DFT results

Q: What does r2SCAN meta-GGA give for Pr2NiGa12 (P4/nbm)?
A: The conventional cell volume (Z = 2) is 558.3 Å³.